Li3Fe6Ge4 in Immm; r²SCAN; unit cell volume: 355.7 Å³; number of atoms in the cell: 26